Calculations on As4KrO6Xe (P1) with vdW-DF3-opt2 yield a unit-cell volume (Z = 1) of 275.0 Å³ and a volume per atom of 22.92 Å³.

With SevenNet-l3i5 (machine-learned potential), we obtain for AgPt8 (I4/mmm) a unit cell volume (Z = 2) of 287.0 Å³ and a volume per atom of 15.95 Å³.

With PBE+D3, we obtain for vacancy-ordered double perovskite Cs2TeBr6 (Fm-3m) a unit cell volume (36 atoms) of 1322 Å³.

With r²SCAN+rVV10, we obtain for SnYZr2 (Fm-3m) a unit-cell volume of 372.5 Å³, a number of atoms in the cell of 16 and a volume per atom of 23.28 Å³.

Calculations on Br2HfI4Rb2 (I4/mmm) with r2SCAN yield a cell volume of 737.8 Å³ and a number of atoms in the cell of 18.

With r2SCAN, we obtain for Ag3Al6Cu (P-3m1) a unit cell volume of 157.5 Å³ and a number of formula units Z of 1.

Calculations on CoFe6Pt (P-6m2) with PBEsol (remark: not the ground state) yield a volume of the conventional unit cell (Z = 1) of 95.39 Å³.

With r2SCAN, we obtain for La31Ti (Pm-3m) a unit cell volume of 1192 Å³ and a number of atoms in the cell of 32.

With PET-OMat-S (machine-learned potential), we obtain for Cs2I2KNaO (Immm) a unit cell volume (Z = 2) of 553.5 Å³.

Calculations on In31PdS32 (Cm) with r2SCAN yield a unit-cell volume of 3090 Å³ and a number of atoms in the cell of 128.

Calculations on Cu3Ga2O6Y (C2/m) with r2SCAN yield a unit-cell volume (24 atoms) of 294.8 Å³ and a volume per atom of 12.28 Å³.

Calculations on Ti2PdN (P63/mmc) with r2SCAN yield a volume of the conventional unit cell of 101.3 Å³, a number of formula units Z of 2 and a volume per atom of 12.67 Å³.

With r2SCAN, we obtain for Rb2TmTe3O12 (R-3m) a unit cell volume (hexagonal axes, Z = 3) of 851.0 Å³ and a volume per atom of 15.76 Å³.

With r²SCAN+rVV10, we obtain for Ca2PbSe3SnTe (R3m) a volume of the unit cell (hexagonal axes, Z = 3) of 678.5 Å³ and a volume per atom of 28.27 Å³.

With PBEsol, we obtain for pyrite-type RuS2 a cell volume V (12 atoms) of 173.7 Å³.

Calculations on InN2Sc (Pmmn) with PBE yield a volume of the unit cell of 98.76 Å³ and a number of formula units Z of 2.

Calculations on Cr3C (Pnma) with r2SCAN yield a unit cell volume (16 atoms) of 155.8 Å³ and a volume per atom of 9.740 Å³.

Calculations on Hg3MgS6Zn2 (P3m1) with PET-MAD-S 1.6 (machine-learned potential) yield a conventional cell volume of 279.1 Å³ and a number of atoms in the cell of 12.

Calculations on alpha-BaCu2S2 with r²SCAN+rVV10 yield a unit-cell volume (Z = 4) of 378.8 Å³.

Calculations on AgCr4Se8Zn (F-43m) with PBEsol yield a unit cell volume of 1144 Å³ and a number of formula units Z of 4.

With PET-MAD-S 1.6 (machine-learned potential), we obtain for Al2MgPd5 (I4/mmm) a cell volume V (16 atoms) of 236.5 Å³.

With PBE+D3(BJ), we obtain for Ga2AlAs3 (I-4m2) a unit cell volume of 276.2 Å³ and a number of formula units Z of 2.

Calculations on HfMoC2 (R3m) with HSE12s yield a volume of the conventional unit cell (hexagonal axes, Z = 3) of 134.6 Å³ and a volume per atom of 11.22 Å³.

With PET-OMat-S (machine-learned potential), we obtain for L10 GaTi a volume of the conventional unit cell (2 atoms) of 31.51 Å³ and a volume per atom of 15.75 Å³.